DFT results

| compound | space group | case | theory | remark | result |
|---|---|---|---|---|---|
| Ni2Pd4Ge2Si(010) slab | Amm2 | slab thickness = 21.7 Å | DFT-PBEsol | - | γ_surf 1.80 J m⁻² |
| dolomite-type CdMgC2O6 | - | [11-20] axis strained by -4.5%, remaining dimensions unchanged | HSE06+BSE | - | binding energy E_b of the lowest-energy direct exciton 2.092 eV; excitation energy of the lowest-lying bright excitonic state 5.778 eV; BSE refractive index at 589 nm 1.808 |
| strontium gold bismuth oxide (Sr2AuBiO6) | C2/m | +1.6% equibiaxial strain in (010) | DFT-r2SCAN | - | low-frequency dielectric constant 15.0 |
| NbV3O10 | P-4m2 | - | DFT-r2SCAN | signs depend on the cell's orientation | nonlinear optical coefficient d31 -0.41 pm/V |
| C14H15Br2NO | P-1 | - | r2SCAN+rVV10 | - | electron band mass 4.60 m₀ |
| tungstenite (tungsten(IV) sulfide) | P6_3/mmc | scheme: MBD-FI, parts: layers | HSE06 without dispersion (on r2SCAN+D4's structures) | - | HSE06 interlayer binding energy without van der Waals correction -2.8 meV/Å^2 |
| AgSbP2O8 | P-3 | - | DFT-r2SCAN | - | principal component of the electric field gradient at the phosphorus site -5.78 ×10²¹ V/m²; quadrupole asymmetry parameter for phosphorus 0.00 |
| YP5 (yttrium pentaphosphide) | P2_1/m | uniaxial strain ∥ [010]: +0.8% | DFT-PBEsol | without LO-TO splitting | maximum zone-center phonon frequency (no LO-TO splitting) 491 cm^-1 |